At the r²SCAN+U level, Bi1 Cr2 O8 Ti1 (space group Cmmm) shows an average Bader volume per Bi atom of 12.3 Å³, an average Bader volume per Cr atom of 7.4 Å³, an average Bader volume per Ti atom of 6.8 Å³ and an average Bader volume per O atom of 12.1 Å³.

According to r2SCAN, D019 YAl<sub>3</sub> (space group P6<sub>3</sub>/mmc) has an average Bader volume per Y atom of 16.6 Å³ and an average Bader volume per Al atom of 20.7 Å³.

According to r²SCAN+U, MgVF5 (space group P21/c) has an average Bader volume per Mg atom of 4.7 Å³, an average Bader volume per V atom of 7.9 Å³ and an average Bader volume per F atom of 14.4 Å³.

According to r2SCAN, Ge4 Pd1 Rh3 Y2 (space group P-4m2) has an average Bader volume per Y atom of 15.5 Å³, an average Bader volume per Rh atom of 20.4 Å³, an average Bader volume per Pd atom of 19.2 Å³ and an average Bader volume per Ge atom of 16.4 Å³.